Calculated properties

* AgCuIn₂S₄ (space group I4̄2m): r2SCAN volume per atom 22.8 Å^3/atom
* PbSi₃CGe₃ (space group Amm2), biaxial ε∥ = +2.25%, (010) plane: HSE12s volume per atom 19.5 Å^3/atom